DFT results

When In3Rb2 (#139) is calculated with r²SCAN, the elastic constant (C11) is 55.4 GPa, the elastic constant (C12) is 4.5 GPa, the elastic constant (C13) is 6.8 GPa, the elastic constant (C33) is 31.4 GPa, the elastic constant (C44) is 9.7 GPa and the elastic constant (C66) is 7.3 GPa. We ran r2SCAN shifted to the HSE06 gap on Li2CuF5 (C2/c) and found that its refractive index at long wavelengths is 1.62, its electronic permittivity is 2.61, its refractive index at 589 nm is 1.66, its birefringence at long wavelengths is 0.046, its birefringence at 589 nm is 0.064 and its Abbe number is 18. We ran r²SCAN on MnZn3Zr4 (#123) and found that its mean Bader basin volume (Zr) is 16.9 Å³, its mean Bader basin volume (Mn) is 20.3 Å³ and its mean Bader basin volume (Zn) is 20.0 Å³. When Mn2TaSi (Fm-3m) (double counting: fixed, bands: r2scan, kelvin: 600) is calculated with r2SCAN+DMFT at 600 K with a fixed double counting, the magnetic ions' share of the states at the poorer edge of the gap by DMFT, taken as 0 if there is no gap or a wide band sets it is 0.00 %. When CaNi3Sc2 (#123) is calculated with r²SCAN, the states at the Fermi level per eV per atom of its element (Ca 3d) is 0.42, the states at the Fermi level per eV per atom of its element (Sc 3d) is 0.57 and the states at the Fermi level per eV per atom of its element (Ni 3d) is 0.41. When a configurationally random alloy of ZrxTe1−xSe2 (x = 0.741) (#164) is calculated with r2SCAN+rVV10, the mean nearest neighbour distances (Zr–Se) is 2.70 Å and the mean nearest neighbour distances (Te–Se) is 2.77 Å. We ran LDA on C2HCl5 (#62) (+1.6% strain applied along the [001] axis) and found that its hole mass (harmonic mean over directions) is 3.796 m_e. Experiment gives FK (NaCl structure, Fm-3m) a band gap of 11.0 eV (approximate value). When FK (#38) is calculated with r²SCAN, the theoretical band gap is 4.88 eV. When R-3c AlF3(11-20) on P3_121 Te(10-10) is calculated with r2SCAN+rVV10 with HSE06 band edges, the valence offset (film less substrate) is -9.13 eV and the conduction offset (film less substrate) is 1.20 eV. We ran HSE on Ba3Fe2O6(101) (#139) (outermost layer FeO, subsurface O, from the bulk band edges) and found that its surface electron affinity is 2.08 eV. When CoO8SbSr4 (#65) is calculated with r2SCAN+U, the bulk modulus is 116 GPa. When RbCa(CO3)F (P-62m) is calculated with r²SCAN, the electron mass (in the ab plane) is 0.62 m_e and the electron mass (along c) is 0.58 m_e. When AcBe2H8Na (#147) is calculated with r²SCAN, the volume is 11.7 Å³/atom. When Ba3P14 (#14) (temperature: 600 K) is calculated with r²SCAN, the frequency below which heat is carried in 100 nm grains (50%) is 30 cm-1 and the frequency below which heat is carried in 100 nm grains (90%) is 79 cm-1. When Ga_Ge or Ga_Si at the Si0.5Ge0.5/Si(001) interface (1.69×10¹⁴ cm⁻²) is calculated with r²SCAN (remark: the alloy is an ordered stand-in), the energy relative to the main interface site (in place of Si, in the interior of Si) is 0.28 eV, the energy relative to the main interface site (in place of Si, in the sixth atomic layer of Si) is 0.27 eV, the energy relative to the main interface site (in place of Si, in the third atomic layer of Si) is 0.21 eV, the energy relative to the main interface site (in place of Si, in the first atomic layer of Si) is 0.11 eV, the energy relative to the main interface site (in place of Si, in the first atomic layer of Si0.5Ge0.5) is 0.08 eV and the energy relative to the main interface site (in place of Ge, in the second atomic layer of Si0.5Ge0.5) is 0.05 eV. When IrNbTa2 (#40) is calculated with r²SCAN, the field gradient Vzz (Nb) is 7.99 ×10²¹ V/m², the field gradient's asymmetry (Nb) is 0.15, the quadrupole coupling size (Nb) is 61.8 MHz and the highest NQR line (Nb) is 10.3 MHz.